First-principles data

Rb4IrO4 (space group C2/m, monoclinic)
functional: r²SCAN
E_f: -1.34 eV/atom

LaZrIr (space group P4/nmm, tetragonal)
functional: r²SCAN+D4
E_f: -0.74 eV/atom

post-perovskite CaPtO3
functional: TPSS
remark: doubtful: it includes the strain energy of another functional's geometry
E_f: -1.62 eV/atom

YZnGa2 (space group Cmcm, orthorhombic)
functional: r²SCAN
E_f: -0.59 eV/atom

CsKIn2Pb2 (space group P4mm)
functional: SevenNet-0 (machine-learned potential)
E_f: -0.23 eV/atom

AgOsOCl4 (space group P-1, triclinic)
functional: r²SCAN+rVV10
E_f: -0.80 eV/atom

BaZrHf2O7 (space group C2, monoclinic)
functional: SevenNet-0 (machine-learned potential)
E_f: -3.31 eV/atom

YMgZnGa (space group F-43m, cubic)
functional: r²SCAN
E_f: -0.41 eV/atom

NaV2O5 (space group Pmmn, orthorhombic)
functional: PBEsol
E_f: -2.39 eV/atom

ScPdZn3 (space group Pm-3m)
functional: r²SCAN
E_f: -0.49 eV/atom

V4Ru5Ge (space group P4/mmm, tetragonal)
functional: r²SCAN
E_f: -0.31 eV/atom

PdPt2Ge4 (space group C2/m)
functional: r²SCAN
E_f: -0.37 eV/atom